DFT results

r2SCAN+rVV10 predicts that tetragonal AuSn3Se2 (gold tin selenide) in I4/mmm, tetragonal has a ΔH_f of -0.32 eV atom⁻¹.